DFT results

| crystal | space group | system | theory | remark | double donor level (+2/+1) above Ev [eV] | double donor level (+2/+1) below Ec [eV] |
|---|---|---|---|---|---|---|
| wolframite-type indium orthovanadate | P2/c | interstitial vanadium | r2SCAN with HSE06 band edges | further charges may be stable | 2.29 | 0.75 |